First-principles data

Within r2SCAN+U, monoclinic cobalt indium gallium oxide CoInGa2O6 in C2/c, no. 15 is found to have a formation energy per atom of -1.80 eV/atom. MgSnP2 in I-42d was studied in r2SCAN+rVV10, where its max. principal κL (300 K, BTE, r2SCAN) equals 20.31 W m-1 K-1.